Computed values

FeRu3 (space group P-6m2); PBEsol+DMFT at 600 K with a fixed double counting; magnetic ions' share of the states at the poorer edge of the gap by DMFT, taken as 0 if there is no gap or a wide band sets it: 0.00 %
monoclinic Li$_3$Mg$_2$OsO$_6$ (space group C2/m); r²SCAN shifted to the HSE06 gap; refractive index at long wavelengths: 2.01; electronic permittivity: 4.02; refractive index at 589 nm: 2.09; birefringence at long wavelengths: 0.095; birefringence at 589 nm: 0.131; Abbe number: 13